DFT results

formula, symmetry, case, theory, remark, result
NaAlSe2, I4/mcm, -, r2SCAN, -, calculated density 3.73 g/cm3; decomposition energy (negative if stable) 24 meV atom⁻¹; cohesive energy 3.64 eV atom⁻¹
hexagonal CsHoS2 (cesium holmium sulfide), P6_3/mmc, -, r2SCAN+rVV10 and r2SCAN, -, Fröhlich coupling constant α for electrons 1.80; electron polaron binding energy 62 meV; electron-polaron mass m_pol 0.69 m_0
rhombohedral Fe6UO12 (iron uranium oxide), R-3, -, r2SCAN, -, volume per atom 11 Å³/atom
orthorhombic Sc-Hf compound ScHf3, Pmm2, -, r2SCAN, -, real part of the dielectric constant at a wavelength of 633 nm 6.1; ε2 at 633 nm 20
orthorhombic LiLaGeO4, Pbcn, -, r2SCAN shifted to the HSE06 gap, -, refractive index in the long-wavelength limit 1.86; clamped-ion dielectric permittivity ε(∞) 3.47; 589 nm refractive index 1.89; optical birefringence (λ → ∞) 0.013; birefringence value (Δn) at λ = 589 nm 0.014; Abbe number (νd) 49
SrGa5, P6/mmm, "(11-20) surface, 9.1 Å film", HSE06, -, work function Φ 3.4 eV
alpha-Bi2Te3, -, Te self-interstitial, r2SCAN+rVV10 with HSE06 band edges, -, (+/0) level relative to the valence band maximum 0.23 eV; (+/0) level's depth below the conduction band minimum 0.62 eV
hexagonal Co-Ni compound Co5Ni, P-62m, -, r2SCAN, -, calculated density 9.25 g/cm3; cohesive energy 4.68 eV atom⁻¹; total density of states (TDOS) at EF 0.83 per eV per atom
monoclinic Sc3AsTe(100) surface, P2_1/m, d_slab = 19.2 Å, PBEsol, -, calculated energy gap 0.0 eV
trigonal La2O3(0001) covered by NdTe(100), -, -, r2SCAN+rVV10 with HSE06 band edges, this method failed a lab check: a barrier's change between two metals on one substrate; 4f levels left out, electron injection barrier 0.917 eV; hole injection barrier 4.36 eV
tetragonal CsTl2MnCl5 (cesium thallium manganese chloride), I4/mcm, -, r2SCAN+U+rVV10, -, specific heat cv at 298 K 0.280 J g⁻¹ K⁻¹
NaTi2SbO6, P4mm, -, r2SCAN, -, average volume of sodium atoms by Bader partitioning 9.0 Å3; average volume of titanium atoms by Bader partitioning 7.4 Å3; average volume of antimony atoms by Bader partitioning 17.3 Å3; average volume of oxygen atoms by Bader partitioning 14.4 Å3
Ba2Zn4GeSi3, P-4m2, -, r2SCAN, -, reflectivity at 450 nm 55 %; reflectivity at 550 nm 49 %; reflectivity at 633 nm 46 %; reflectivity at 650 nm 45 %
NiRhZnAl, F-43m, -, r2SCAN, -, N_3d(EF) of Ni in states/(eV·Ni atom) 0.65; N_4d(EF) of Rh in states/(eV·Rh atom) 0.52; N_3d(EF) of Zn in states/(eV·Zn atom) 0.010; N_3p(EF) of Al in states/(eV·Al atom) 0.36
tetragonal AlBN2, P-4m2, at a pressure of 4 GPa, r2SCAN, -, volume strain εV -1.390 %
trigonal Ti3ZnCN, P-3m1, -, r2SCAN, -, unscreened Drude ħω_p 2.91 eV; minimum unscreened ħω_p over polarizations 1.38 eV; lowest plasmon frequency 12.94 eV; solar-weighted absorptance of an optically thick sample 44 %; visible light transmittance of a 10 nm film 26 %; spectral extent of optical hyperbolicity 0.00 eV
orthorhombic K4Zn2SnSi (potassium zinc tin silicide), Amm2, -, r2SCAN, -, energy separation between the two highest valence bands 0.69 eV
hexagonal Sr-Fe-Ga compound SrFe2Ga9, P6/mmm, -, r2SCAN, -, elastic constant C11 156 GPa; elastic constant C12 65.6 GPa; elastic constant C13 38.6 GPa; elastic constant C33 135 GPa; elastic constant C44 62.6 GPa
C18H10N2O, P-1, -, r2SCAN+rVV10, -, electron effective mass me* (8° off the b-axis) 3.1 m_0; electron mass 14° off the [10−1] direction 13 m_0; electron mass 12° off the [101] direction 26 m_0
α-AlAsO4, -, "antisite Al on the As sublattice, at the chemical potential limit most favorable to the defect", r2SCAN with HSE06 band edges, further charges may be stable, formation energy (EF = Eg/2) 3.46 eV
hexagonal Ru7B3 (ruthenium boride), P6_3mc, "migration of the Ru interstitial, path: the easiest that leads in all three directions", r2SCAN on a learned potential's paths, -, activation energy for migration in all three dimensions 1.49 eV
trigonal In6NP4As, P3m1, -, r2SCAN, -, C44 28.81 GPa; νH 0.304; estimated Vickers hardness (empirical correlation) 4.810 GPa; longitudinal acoustic velocity (polycrystalline average) 4.704 km/s; polycrystalline shear wave velocity 2.496 km/s; Debye temperature derived from elastic moduli 286.3 K
CuZn13, C2/m, -, r2SCAN, -, "intraband plasma frequency 6.46 eV; RMS Fermi velocity 9.56 ×10⁵ m/s; product of electrical resistivity ρ and carrier mean free path λ 12.5 ×10⁻¹⁶ Ω m²; ωp,min 5.91 eV; largest principal plasma frequency 6.96 eV; resistivity scaling figure of merit ρλ for the best axis 11.4 ×10⁻¹⁶ Ω m²"
Zr2Ir2SnTe, P-4m2, temperature: 300, "Boltzmann equation in PET-MAD, on a structure that the potential relaxed and DFT didn't", -, "MLIP-BTE fraction of phonon thermal conductivity arising from intermode tunneling at 300 K 1.01 %; proportion of heat-carrying phonon scattering due to 4-phonon interactions at 300 K (Peierls-Boltzmann equation, machine-learning force field) 4.6 %; phonon mean free path at which the normalized cumulative κL reaches 0.5 (BTE with an MLFF, T = 300 K) 35.5 nm; BTE-calculated a-axis lattice thermal conductivity κL at T = 300 K using a machine learning potential (MLP) 9.55 W/m-K; phononic thermal conductivity κph parallel to the crystallographic b axis at 300 K from the BTE with a machine learning potential (MLP) 9.55 W/m-K; c-axis lattice thermal conductivity at 300 K from the Boltzmann transport equation with a machine-learned potential 9.22 W/m-K"